Compound, Symmetry, System, Theory, Remark, Result, lab value
Ba2Bi2Sr, "Cmc21, no. 36", -, HSE06 + SOC, -, undoped carriers of each sign (600 K) 6.6e+15 per cm³; undoped carriers of each sign (900 K) 2.6e+17 per cm³, -
C15H19AgBrN3O, "P-1, no. 2", -, r2SCAN+rVV10, -, mean Bader charge (Ag) 0.41 e; mean Bader charge (C) 0.23 e; mean Bader charge (O) -1.22 e; mean Bader charge (N) -1.00 e; mean Bader charge (H) 0.05 e; mean Bader charge (Br) -0.60 e, -
Ti3Au, P4/mmm, -1% biaxial strain in the (001) plane, DFT (r2SCAN), -, lowest optical phonon at the zone centre (negative if imaginary) 102.0 cm⁻¹, -
wurtzite MgTe, "P63mc, no. 186", "substitutional oxygen impurity at the tellurium site, in the growth that favours it most", r2SCAN+rVV10 with HSE06 band edges, -, formation energy with Fermi level in mid gap 2.12 eV, -
ClNaO2, "C2/c, no. 15", -, r2SCAN shifted to the HSE06 gap, -, refractive index at long wavelengths 1.65; electronic permittivity 2.71; refractive index at 589 nm 1.67; birefringence at long wavelengths 0.383; birefringence at 589 nm 0.404; Abbe number 42, -
AuIn3Pt2Sc3, "P-62m, no. 189", -, DFT (r2SCAN), -, mean Bader basin volume (Sc) 11.4 Å³; mean Bader basin volume (Pt) 27.7 Å³; mean Bader basin volume (Au) 24.7 Å³; mean Bader basin volume (In) 20.7 Å³, -
Ag2Se3Sn, "Cmc21, no. 36", -, r2SCAN+rVV10, -, electron effective mass 0.06 electron masses, -
Ba2BiGe2, "C2/m, no. 12", -, DFT (r2SCAN), -, density 6.22 g/cm³; energy above competing phases 56 meV/atom; cohesive energy 3.58 eV/atom; states at Fermi level 0.14 per eV per atom, -
glassy C51H31Si18 (ρ = 1.798 g/cm³), -, -, r2SCAN+rVV10, a learned potential made the glass; this method failed its lab check; its conductivities tend to be low, Allen-Feldman thermal conductivity (600 K) 0.806 W/(m K), -
monoclinic Ga4GeO8 (001) deposited on chalcopyrite AgAlTe2 (110), -, -, r2SCAN+rVV10 with HSE06 band edges, -, valence offset (film less substrate) -3.08 eV; conduction offset (film less substrate) -0.79 eV, -
InGaS2, I4/mcm, -, r2SCAN + SOC, "The undoped crystal's own electrons and holes change the coefficient by 10 μV/K or more up to 10²⁰ per cm³ at 300 K, up to 10²⁰ at 600 K and up to 10²⁰ at 900 K, and the second set's often at heavier doping and lower temperature too. Those values, of which some even have their sign reversed, hang on the overlap, and on giving electrons and holes the same relaxation time. r2SCAN can close a real gap. HSE06 gives these bands no gap", "undoped conductivity over relaxation time (a, 300 K) 4.7 ×10¹⁸ per Ω m s; undoped conductivity over relaxation time (a, 600 K) 6.0 ×10¹⁸ per Ω m s; undoped conductivity over relaxation time (a, 900 K) 7.7 ×10¹⁸ per Ω m s; undoped conductivity over relaxation time (c, 300 K) 20 ×10¹⁸ per Ω m s; undoped conductivity over relaxation time (c, 600 K) 27 ×10¹⁸ per Ω m s; undoped conductivity over relaxation time (c, 900 K) 37 ×10¹⁸ per Ω m s", -
CaMnSiO4(OH), P212121, -, r2SCAN+U, -, magnetisation 0.50 T, -
AgCl4In, "P-42c, no. 112", -, r2SCAN+rVV10, -, field gradient Vzz (Ag) -2.87 ×10²¹ V/m²; field gradient's asymmetry (Ag) 0.00; field gradient Vzz (In) 2.56 ×10²¹ V/m²; field gradient's asymmetry (In) 0.52; quadrupole coupling size (In) 47.8 MHz; highest NQR line (In) 7.79 MHz, -
C18H34Ge4S2, "P-1, no. 2", -, r2SCAN+rVV10, -, hole mass (along b) 1.2 m_e, -
BrCl5K2Te, "I4mm, no. 107", +2.4% uniaxial strain along [100], DFT-PBEsol, -, calculated band gap 2.15 eV, -
Mg3Nb6O11, "P-3m1, no. 164", +0.75% biaxial strain in the (10-10) plane, hybrid DFT (HSE06), -, lattice constant c 7.496 Å; density 5.675 g/cm³; mean distance to the nearest neighbour 2.043 Å; shortest distance from Mg to its first shell of neighbours 1.986 Å; longest distance from Mg to its first shell of neighbours 2.093 Å; strain normal to the (10-10) plane -0.550 %, "unstrained Mg3Nb6O11 (P-3m1): a = 6.042, c = 7.466 Å (single crystal, single-crystal X-ray diffraction)"
Mo3S2SeTe3, "Cm, no. 8", at 4 GPa, PET-OMAD-S+D3(BJ) (machine-learned potential), -, lowest optical phonon at the zone centre (negative if imaginary) 88.88 cm⁻¹, -
NiCoS4, P2/m, -, r2SCAN+rVV10, -, volume 15.1 Å³ per atom, -
CuMg4Pd3, "R-3m, no. 166", -, DFT (r2SCAN), -, states at the Fermi level 0.33 per eV per atom, -
Au3In3Sr, "Pmmn, no. 59", -, DFT (r2SCAN), -, states at the Fermi level 0.34 per eV per atom, -
Br6MoNa2, "R-3, no. 148", -, rVV10, -, bulk modulus 18 GPa, -
As3Cd2Ge2P, "C2, no. 5", -, DFT-PBEsol, -, bulk modulus 63 GPa, -
fcc CoH(111) slab, -, -, DFT (r2SCAN), may be polar, surface energy 1.72 J/m², -
marcasite-type N2Ru, -, "+4.5% uniaxial strain along [001], other dimensions held", r2SCAN-L, -, "energy relative to the unstrained cell 21.97 meV/atom; uniaxial stress, positive in tension 16.68 GPa", -
Ag5PtY6, "Cmmm, no. 65", -, DFT (r2SCAN), -, plasma frequency 4.28 eV; rms Fermi velocity 5.32 ×10⁵ m/s; resistivity times mean free path 15.0 ×10⁻¹⁶ Ω m²; lowest plasma frequency 4.14 eV; highest plasma frequency 4.44 eV; resistivity times mean free path along best axis 14.4 ×10⁻¹⁶ Ω m², -
MgPd4, I4/m, -, DFT (r2SCAN), "metallic, and in good metals electrons carry most of the heat", bulk over shear modulus 2.90; longitudinal sound speed 4.73 km/s; transverse sound speed 2.30 km/s; mean sound speed 2.58 km/s; Debye temperature 311 K; minimum lattice thermal conductivity 0.85 W/(m K), -
LiYb2F7, Cmm2, -, DFT (r2SCAN), -, energy above hull 70 meV/atom; cohesive energy 5.06 eV/atom; density 5.04 g/cm³; formation energy with spin-orbit coupling -3.905 eV/atom, -
NiWO4, P2/c, "(011) surface, ending in O over Ni", r2SCAN+U, -, surface energy 1.00 J/m², -
CdGeLi2, "Fm-3m, no. 225", -, r2SCAN+rVV10, doubtful: it includes the strain energy of another functional's geometry, formation energy -0.25 eV per atom, -
4H-CSi, -, complex of a substitutional fluorine impurity at the carbon site and a substitutional boron impurity at the silicon site, hybrid DFT (HSE06), -, binding energy (positive if they attract) (Fermi level at the valence band's top) 2.78 eV; binding energy (positive if they attract) (Fermi level at mid-gap) 2.16 eV; binding energy (positive if they attract) (Fermi level at the conduction band's bottom) 1.37 eV; binding energy (positive if they attract) (between neutral defects) 4.34 eV, -
film of rhombohedral Sb2TeSe2 (0001) on cubic BaSnO3 (100), -, -, r2SCAN+rVV10, -, work of separation 0.444 J/m²; shortest distance across 3.12 Å, -
C4KO12Tl3, "R32, no. 155", -, DFT (r2SCAN), -, states at Fermi level with spin-orbit coupling 0.22 per eV per atom, -